Formula; Symmetry; System; Theory; Remark; Result
BaCu5In2; Immm; -; r²SCAN; -; "intraband plasma frequency 5.07 eV; root mean square (RMS) electron velocity on the Fermi surface 6.70 ×10⁵ m/s; electrical resistivity times electron MFP 13.5 ×10⁻¹⁶ Ω m²; lowest Drude plasma frequency 4.56 eV; largest principal value of ωp 5.54 eV; electrical resistivity times electron mean free path (ρ·λ) for transport along the best axis 11.5 ×10⁻¹⁶ Ω m²"
CsMgNiCl6; C2; -; r2SCAN+U+rVV10; -; "E above hull 121 meV atom⁻¹; mass density 2.74 g cm⁻³"
monoclinic Sm2AlGe6; C2/m; -; r²SCAN; -; "intraband plasma frequency 3.11 eV; root mean square (RMS) electron velocity on the Fermi surface 5.73 ×10⁵ m/s; electrical resistivity times electron MFP 32.4 ×10⁻¹⁶ Ω m²; lowest Drude plasma frequency 2.04 eV; largest principal value of ωp 3.66 eV; electrical resistivity times electron mean free path (ρ·λ) for transport along the best axis 24.2 ×10⁻¹⁶ Ω m²"
a-Ti0.66Al0.23Hf0.11O1.885; -; -; r²SCAN; a learned potential made the glass; static dielectric constant 22.857
Ag2Cu7Al3; Imm2; (010) surface, 11.1 Å film; PET-MAD-S 1.6 (machine-learned potential); -; surface energy per unit area 1.8 J/m²
cubic scandium(III) oxide; Ia-3; Mg replacing Sc paired with Mg replacing Sc; HSE06; the host may rearrange around Mg_Sc–Mg_Sc(+1); "transition level ε(1+/0) measured from the VBM 0.68 eV; transition level ε(1+/0) measured down from the CBM 5.01 eV"
orthorhombic Nd2Ir3Ge5; Ibam; -; r²SCAN; -; "C11 242 GPa; C12 111 GPa; C13 110 GPa; C22 254 GPa; C23 100 GPa; C33 200 GPa"
orthorhombic Sr3InGaSn2; Imm2; -; r²SCAN; -; volume 33 Å³/atom
cubic AlAs(110)/cubic KBr(110) interface; -; -; r2SCAN+rVV10; -; "W_sep 0.30 J/m²; minimum distance across the interface d_min 2.41 Å; potential step due to the interface dipole 1.31 eV"
monoclinic yttrium oxytungstate; -; -; r²SCAN; -; "most intense Raman peak 834 cm⁻¹; percentage of the total Raman spectral area in the strongest line 32; Raman efficiency dS/dΩ of the most intense line 290 ×10⁻⁹ per cm per sr; Raman efficiency summed over all modes 920 ×10⁻⁹ per cm per sr; average high-frequency dielectric constant ε∞ 4.48"
orthorhombic Sc3Ni4Ge2Si2; Immm; -; r²SCAN; -; volume 15 Å³/atom
orthorhombic CaB3O5(OH); Pna21; (010) surface plane, terminated by OH over O; r²SCAN; -; calculated Eg(surface) 4.81 eV
hexagonal LaHgGa; P-6m2; -; r²SCAN; -; volume 25 Å³/atom
orthorhombic V2Te2O9; Fdd2; -; r2SCAN+rVV10; -; "depth of the in-gap state of the self-trapped hole 0.97 eV; hole self-trapping energy 0.26 eV"
orthorhombic HfNiRuZn; Pmmm; -; r²SCAN; metallic, and in good metals electrons carry most of the heat; "κe (Wiedemann–Franz, 300 K) 56 W/m-K; ratio of bulk modulus to shear modulus 2.39; longitudinal speed of sound 4.96 km/s; transverse sound velocity 2.57 km/s; Debye-averaged speed of sound 2.88 km/s; Debye temperature 353 K; theoretical minimum κL 0.96 W/m-K"
orthorhombic CsCuCdS2; Cmme; same cell size and shape as CsCuCdSe2; PBEsol; -; "lowest zone-center optical phonon frequency (negative if imaginary) 13.10 cm⁻¹; direction-averaged optical dielectric constant 4.875; static refractive index n(0) averaged over directions 2.208"
monoclinic Ba2CaGa2P4; C2/m; -; HSE06; -; calculated band gap 0.8 eV
Ca3Ir(CN)3; P63/m; -; r²SCAN; -; r2SCAN gap without SOC 0.95 eV
monoclinic La3Cu4Ag2; C2/m; -; r²SCAN; -; "perceptual lightness L* 80; CIE 1976 a* coordinate 11; b* value 13; C* 17"
Ti2SiN; P63/mmc; -; r²SCAN; -; "N-site Vzz 0.11 ×10²¹ V/m²; N quadrupolar asymmetry parameter ηQ 0.00; abs(CQ) for N 0.055 MHz; position of the highest-frequency peak in the nitrogen NQR spectrum 0.041 MHz"
monoclinic Mg2Ir2Zn3; C2/m; -; r²SCAN; -; "average net Bader charge per Mg atom 1.58 e; average net Bader charge per Ir atom -1.85 e; average net Bader charge per Zn atom 0.18 e"
orthorhombic iridium(IV) fluoride; Cmce; -; r2SCAN+rVV10; -; ΔHf -1.6 eV per atom
hexagonal La3MnAlS7; P63; -; r²SCAN; -; "mean atoms-in-molecules (AIM) basin volume for La 20.9 Å³; mean atoms-in-molecules (AIM) basin volume for Mn 10.9 Å³; mean atoms-in-molecules (AIM) basin volume for Al 4.9 Å³; mean atoms-in-molecules (AIM) basin volume for S 28.3 Å³"
orthorhombic ScZnIn2; Ama2; -; r²SCAN; -; "average net Bader charge per Sc atom 1.39 e; average net Bader charge per Zn atom -0.39 e; average net Bader charge per In atom -0.50 e"
orthorhombic CuCdVO4; Cmcm; -; r2SCAN+U+rVV10; -; magnetic moment per atom 0.0 μB per atom
rhombohedral Sc5Zr2TiN8; R-3m; -; r²SCAN; -; ΔHf -2.1 eV per atom
Cs3Ba(PO4)2; C2/m; -; r²SCAN; -; magnetisation μ0M 0.042 T
BaIrCu2; R3m; -; r²SCAN; -; "volume-specific absorption cross-section σ_abs/V of a small sphere in H₂O (400–700 nm) 16 μm²/μm³; volume-specific absorption cross-section σ_abs/V of a small sphere in H₂O (700–1350 nm) 4.9 μm²/μm³"
trigonal RbPbScCl6; P-31c; -; r2SCAN+rVV10; -; "abs(CQ) for Cl 10.1 MHz; position of the highest-frequency peak in the chlorine NQR spectrum 5.37 MHz"
hexagonal Pd3Bi; P63/mmc; -; r²SCAN; -; calculated band gap with SOC 0.00 eV
tetragonal Tl2CdPbS4; P42/mcm; -; HSE06; doubtful: it includes the strain energy of another functional's geometry; ΔHf -0.2 eV per atom
orthorhombic IrVO5; Pnma; -; r2SCAN+U; without spin-orbit coupling; calculated band gap 0.0 eV